Bi(NO₃)₃ (No. 14)
functional: r2SCAN+rVV10
energy above the hull (EAH): 0.0 meV/atom
cohesive energy E_c: 3.82 eV/atom
volumetric mass density: 3.93 g/cm³
formation energy with SOC: -0.500 eV/atom

ZnMnFe₄O₈ (No. 216), calculated at 600 K
functional: r2SCAN+U
median mean free path of heat carriers: 60 nm
median group velocity v_g of the heat carriers: 3.5 km s⁻¹
median heat-carrier lifetime: 14 ps

α-SrBr₂(110)/InSe(0001) (P6₃/mmc)
functional: r2SCAN+rVV10 with HSE06 band edges
valence-band edge of SrBr₂ above that of InSe: -1.44 eV
conduction-band edge of SrBr₂ above that of InSe: 2.94 eV

La₃Au₈Al₃ (No. 12)
functional: r2SCAN
CIE L*: 79
a* value: 0.00
b* (CIELAB color): 3
chroma (C*_ab): 3

low-temperature monoclinic BiPO₄, N substitutional on O (N_O), site multiplicity 4, Wyckoff letter e, coordinates 0.35 0.6 0.04
functional: r2SCAN with HSE06 band edges
(0/−) defect level above the top of the valence band: 1.72 eV
(0/−) defect level below the bottom of the conduction band: 3.61 eV

L12 Mn₃Pt (No. 221)
functional: HSE06
mean density of states in a window of roughly ±0.2 eV centred on E_F: 0.394 states/eV per atom
spin polarisation of the electronic states near the Fermi level: -29.61 %
maximum local spin moment: 4.365 μB
measured: ordered moment = 3 μB (cubic, for Mn, 77 K)

Pd₁₂Ag₃Ge (No. 123), neutral vacancy on the Pd sublattice (V_Pd) (site 1 of 5), supercell size: 32 atoms
functional: r2SCAN
mean density of states in a window of roughly ±0.4 eV centred on E_F: 0.860 states/eV per atom

HgTe (P3221), F on Te's site
functional: HSE06
(+/−) defect level above the top of the valence band: 0.60 eV
(+/−) defect level below the bottom of the conduction band: 0.35 eV